DFT results

formula	symmetry	method	remark	magnetic moment per formula unit [μB]
Fe4PtNi	P2/m	r2SCAN meta-GGA	another spin order may be lower	12.38
CePt12	I4/mmm	DFT (PBEsol)	-	0.00
Gd₂Rh₉B₄C₂	P6/mmm, hexagonal	PBE+U	another spin order may be lower	14.02
K₄CdAs₂ (potassium cadmium arsenide)	R3̄m, rhombohedral	r2SCAN meta-GGA	-	0.00
Mg12SeS22	P-3	HSE06 hybrid DFT	-	0.00
rutile FeF2	P42/mnm	HSE06 hybrid DFT	-	0.00
CaMnCl4	P2/m	DFT-LDA	other calculations of this phase find no net moment	5.00
Ca₃Y₆Cu₅Si₅ (calcium yttrium copper silicide)	P6̄m2, hexagonal	DFT (PBEsol)	-	0.00
Ni₁₆O₁₅(OH)₂	P3̄m1, trigonal	r2SCAN+U+rVV10	-	2.00
Ba3CaMo2O9	C2	r2SCAN+U	-	0.00
Ga₂TeS	P6₃mc, hexagonal	r2SCAN+rVV10	-	0.00
NbVO₄ (niobium vanadium oxide)	Cmmm, orthorhombic	optB86b-vdW	not the ground state	0.00